MACE-MPA-0 (machine-learned potential) run on Sc3GaAs4 in P3m1 (remark: doubtful) finished: conventional cell volume (Z = 1) = 204.3 Å³, volume per atom = 25.54 Å³
r2SCAN meta-GGA run on Ca2Au6Sn3 in P-62m finished: conventional cell volume (11 atoms) = 257.5 Å³, volume per atom = 23.41 Å³
r²SCAN+rVV10 run on Mn3InGaAs4 in Pm finished: conventional cell volume = 1408 Å³, number of formula units Z = 8
HSE06 hybrid DFT run on Ge5Te6 in R-3m finished: conventional cell volume (hexagonal axes) = 911.8 Å³, number of formula units Z = 3
r2SCAN meta-GGA run on Li8N2Te in I41md finished: conventional cell volume (Z = 4) = 523.6 Å³
r2SCAN meta-GGA run on NaO4I in C2/c finished: conventional cell volume = 330.7 Å³, number of formula units Z = 4
r²SCAN+rVV10 run on Ni2VS3 in P21/m finished: conventional cell volume (Z = 2) = 192.8 Å³
rigid-ion Morse (force field) run on Mg4ZnO5 in C2/m finished: conventional cell volume = 188.6 Å³, number of formula units Z = 2
HSE06 hybrid DFT run on chalcopyrite CuInTe2 finished: conventional cell volume = 489.5 Å³, number of formula units Z = 4
r2SCAN meta-GGA run on Mo3Te4 in R-3 finished: conventional cell volume (hexagonal axes, 42 atoms) = 1111 Å³
GFN1-xTB (tight binding) run on NiPt3S4 in Fmmm (remark: doubtful: it relaxed to a cell whose proportions differ from the given one's by over 8%) finished: conventional cell volume (32 atoms) = 575.5 Å³
DFT (PBEsol) run on SrPdCl6 in R-3m finished: conventional cell volume (hexagonal axes, Z = 3) = 640.6 Å³
r²SCAN+rVV10 run on CdIn2Se2S2 in F-43m finished: conventional cell volume (56 atoms) = 1381 Å³
PET-OMat-S (machine-learned potential) run on P3Sb in Pm (remark: doubtful: it relaxed to a cell whose proportions differ from the given one's by over 8%) finished: conventional cell volume (Z = 1) = 87.68 Å³, volume per atom = 21.92 Å³
DFT (PBEsol) run on AuSnBi in P-43m finished: conventional cell volume = 317.5 Å³, number of formula units Z = 4, volume per atom = 26.46 Å³
RPBE+U run on sulvanite-type Cu3TaSe4 finished: conventional cell volume (8 atoms) = 204.3 Å³, volume per atom = 25.54 Å³